Simulation summary

Task: estimate the DFT-PBEsol result for HfZr2CrN4 (C2, monoclinic) (on the lattice of HfZr2TiN4).
Answer: DOS within ~0.4 eV of E_F 0.398 states/eV per atom, spin polarization around the Fermi energy 12.73 % and maximum spin magnetic moment on a single atom 2.320 μB

Q: What does r2SCAN+U give for Li3Ni5OF11 (P1, triclinic)?
A: The distance to the convex hull is 65 meV per atom and the density ρ is 4.33 g/cm^3.

Task: estimate the DFT-PBEsol result for Zr2P2O (C2/m) (-3% biaxial strain in the (100) plane).
Answer: softest optical mode frequency at q = 0 (negative if unstable) 110.7 cm-1

Q: What does r2SCAN+D3(BJ) give for a freestanding sheet of NbWSSe3 (Pmn21, orthorhombic) (2 layers)?
A: The cleaving energy is 0.50 J m⁻².